First-principles data

Compound; Symmetry; Case; Functional; Remark; Result
CaSi2O5; P-1; Er on Ca's site, site 2i at 0.32 0.96 0.32; r²SCAN with HSE06 band edges; 4f levels left out; "(−1/−2) CTL above the VBM 6.65 eV; (−1/−2) CTL below the CBM 0.29 eV; (−2/−3) CTL above the VBM 6.74 eV; (−2/−3) CTL below the CBM 0.20 eV"
tetragonal MgIn₂SnAs₄; I4̄2m; antisite Sn on the In sublattice (Sn_In); r²SCAN+rVV10 with HSE06 band edges; -; "(+1/0) CTL above the VBM 0.91 eV; (+1/0) CTL below the CBM 0.01 eV"
Sr9Cu2Zn4O14; C2/m; Zn vacancy, site 4i at 0.39 0 0.8; DFT-HSE06; further charges may be stable; "(+2/0) CTL above the VBM 0.64 eV; (+2/0) CTL below the CBM 2.99 eV; (0/−1) CTL above the VBM 0.66 eV; (0/−1) CTL below the CBM 2.98 eV; (−1/−2) CTL above the VBM 0.76 eV; (−1/−2) CTL below the CBM 2.87 eV"
LaSb5O12; R-3m; O vacancy, site 18h at 0.13 0.87 0.72; DFT-HSE06; further charges may be stable; "(+2/0) CTL above the VBM 1.94 eV; (+2/0) CTL below the CBM 2.76 eV; (0/−1) CTL above the VBM 3.97 eV; (0/−1) CTL below the CBM 0.73 eV; (−1/−2) CTL above the VBM 4.60 eV; (−1/−2) CTL below the CBM 0.10 eV"
monoclinic InAl₂Sb₃; Cc; interstitial Sb (Sbᵢ); r²SCAN+rVV10 with HSE06 band edges; further charges may be stable; "(0/−1) CTL above the VBM 0.68 eV; (0/−1) CTL below the CBM 0.94 eV"
scheelite-type RbIO₄; -; O-site F (F_O); DFT-HSE06; further charges may be stable; "(+1/−1) CTL above the VBM 2.60 eV; (+1/−1) CTL below the CBM 1.96 eV"
wurtzite ZnO; -; Cl–N complex (Cl_O–N_O); DFT-HSE06; -; "(+1/0) CTL above the VBM 1.06 eV; (+1/0) CTL below the CBM 1.48 eV"
rhombohedral Bi₂TeS₂; R3m; Te vacancy (V_Te); r²SCAN+rVV10 with HSE06 band edges; further charges may be stable; "(+2/0) CTL above the VBM 0.75 eV; (+2/0) CTL below the CBM 0.40 eV"
2H-WSe₂; -; Nb–vacancy complex (Nb_W–V_W); DFT-HSE06; at or just beyond a band edge in HSE06; "(+1/0) CTL above the VBM -0.06 eV; (+1/0) CTL below the CBM 1.51 eV"
wurtzite GaN; P6₃mc; Ta interstitial (Taᵢ); r²SCAN with HSE06 band edges; -; "(+2/+1) CTL above the VBM 2.85 eV; (+2/+1) CTL below the CBM 0.34 eV; (+1/0) CTL above the VBM 3.17 eV; (+1/0) CTL below the CBM 0.03 eV"
monoclinic Sr₂Zr₃O₈; C2/m; O-site F (F_O), Wyckoff position 8j (0.1, 0.22, 0.89); r²SCAN with HSE06 band edges; further charges may be stable; "(+1/0) CTL above the VBM 4.78 eV; (+1/0) CTL below the CBM 0.73 eV"
triclinic SrY₂Si₃O₁₀; P1̄; Si vacancy (V_Si), Wyckoff 2i, at 0.17 0.23 0.04 in direct coordinates; r²SCAN with HSE06 band edges; further charges may be stable; "(0/−2) CTL above the VBM 2.63 eV; (0/−2) CTL below the CBM 4.18 eV; (−2/−4) CTL above the VBM 3.64 eV; (−2/−4) CTL below the CBM 3.17 eV"